First-principles data

Task: estimate the r2SCAN result for P2Te3O11 in P2_1/c.
Answer: elastic constant C46 -7.1 GPa

Q: What does r2SCAN give for V3GeN in Cmcm (remark: has imaginary modes)?
A: The most negative vibrational frequency of the lattice is -88 cm-1 and the highest lattice vibrational frequency is 669 cm-1.

Q: What does HSE06 + SOC give for the GaSb–InP0.6875Sb0.3125 heterointerface (substrate: GaSb(001))?
A: The valence band step from InP0.6875Sb0.3125 to GaSb is 0.421 eV and the computed E_g(GaSb) is 0.589 eV.

Task: estimate the AM05 result for CaMg3Ge8 in R-3m.
Answer: density of states N(E) averaged over approximately E_F ± 0.4 eV 0.238 states/eV per atom

Task: estimate the r2SCAN result for CaNi4Si6 in I-42m.
Answer: ε_1 at 633 nm 9.7 and imaginary permittivity ε″ at 633 nm 14

Task: estimate the HSE06 result for OsCl2F3 in P-1.
Answer: computed E_g (direct) 2.61 eV

Q: What does r²SCAN+U give for Zn2NiF6 in C2/m?
A: The elastic constant C44 is 18.1 GPa, the elastic constant C55 is 39.8 GPa, the elastic constant C66 is 10.5 GPa, the elastic constant C15 is 8.9 GPa, the elastic constant C25 is 2.2 GPa and the elastic constant C35 is -2.7 GPa.

Task: estimate the r²SCAN+rVV10 with HSE06 band edges result for As-site Ge in Ca4As3 in Pbam (Wyckoff 4f, x = 0, y = 0.5, z = 0.12) (remark: further charges may be stable).
Answer: unpaired electron count at charge 0 1 and unpaired electron count at charge -1 0.00